When As2OS2 in P1 is calculated with SevenNet-0+D3(BJ) (machine-learned potential), the unit-cell volume (10 atoms) is 197.5 Å³.

When CaRuO₄ (calcium ruthenium oxide) in I4₁/a, #88 is calculated with r2SCAN+rVV10, the unit-cell volume (Z = 4) is 304.1 Å³ and the volume per atom is 12.67 Å³.

We ran r2SCAN meta-GGA on caesium beryllium phosphate in P6₃mc, #186 and found that its unit-cell volume is 195.4 Å³ and its number of atoms in the cell is 14.

When Ca₃AlN₃ (calcium aluminum nitride) in P4/mmm, #123 is calculated with r2SCAN meta-GGA, the unit-cell volume (Z = 1) is 113.5 Å³.

We ran DFT-LDA on rocksalt barium monosulfide in Fm3̄m, #225 and found that its unit-cell volume is 247.2 Å³ and its number of atoms in the cell is 8.

We ran GGA-PBEsol on B₂Al₂AsPSb₂ in R3m, #160 and found that its unit-cell volume (hexagonal axes, Z = 3) is 477.7 Å³ and its volume per atom is 19.90 Å³.

We ran BLYP on MnSe in R-3m and found that its unit-cell volume (hexagonal axes) is 126.9 Å³, its number of formula units Z is 3 and its volume per atom is 21.14 Å³.

When MgHg₂Se₂Te in Imm2, #44 is calculated with SCAN0, the unit-cell volume is 355.9 Å³ and the number of formula units Z is 2.

When scheelite-type hafnium(IV) silicate is calculated with PW91, the unit-cell volume (24 atoms) is 237.7 Å³ and the volume per atom is 9.904 Å³.

We ran GGA-PBE on CdPbSSe in Cm and found that its unit-cell volume (Z = 6) is 731.4 Å³.

When intermetallic La₃Zn in P4/mmm, #123 is calculated with PET-OMat-S (machine-learned potential), the unit-cell volume (4 atoms) is 126.6 Å³ and the volume per atom is 31.66 Å³.

We ran r2SCAN+U on YCr₂MoO₆ (yttrium chromium molybdenum oxide) in R3, #146 and found that its unit-cell volume (hexagonal axes) is 335.4 Å³ and its number of formula units Z is 3.